| crystal | symmetry | functional | remark | result |
|---|---|---|---|---|
| ZnC8O4F4·4H2O | P-1 | HSE | - | theoretical band gap 4.45 eV |
| amorphous (SnO2)0.56(ZnO)0.321(ZrO2)0.083(In2O3)0.036 | - | r²SCAN | a learned potential made the glass | static dielectric constant 15.945 |
| Ba4CaTi5O15 | P4/mmm | r²SCAN | - | electronic permittivity by r2SCAN 5.95 |
| KMg3(CO3)4 | R32 | r²SCAN | - | field gradient Vzz (K) -2.11 ×10²¹ V/m²; field gradient's asymmetry (K) 0.00; quadrupole coupling size (K) 3.08 MHz; highest NQR line (K) 1.54 MHz; field gradient Vzz (Mg) 0.95 ×10²¹ V/m²; field gradient's asymmetry (Mg) 0.18 |